formula & symmetry & functional & result \\
\hline
TeBr$_{2}$ & No. 1 & rev-vdW-DF2 & cell volume (Z = 2) 198.8 Å³; volume per atom 33.13 Å³ \\
Ti$_{5}$Cr & No. 65 & r²SCAN & conventional cell volume (Z = 2) 194.1 Å³; volume per atom 16.18 Å³ \\
TiCu$_{2}$Ga & No. 225 & r²SCAN & cell volume (16 atoms) 212.5 Å³; volume per atom 13.28 Å³ \\
Ag$_{2}$ZnSiS$_{2}$Te$_{2}$ & No. 42 & r²SCAN-L & conventional cell volume (32 atoms) 812.6 Å³ \\
Ru$_{4}$TeSe$_{7}$ & No. 6 & r²SCAN+rVV10 & unit cell volume 225.7 Å³; number of formula units Z 1 \\
Mn$_{2}$Fe$_{3}$Al$_{3}$ & No. 71 & GGA-PBEsol & volume of the conventional unit cell 177.7 Å³; number of atoms in the cell 16; volume per atom 11.10 Å³ \\
CsAu & No. 194 & GGA-PBE & cell volume V 204.6 Å³; number of atoms in the cell 4; volume per atom 51.16 Å³ \\
Sn$_{4}$S$_{4}$Se$_{3}$Te & No. 6 & r²SCAN+rVV10 & unit-cell volume (12 atoms) 307.6 Å³; volume per atom 25.64 Å³ \\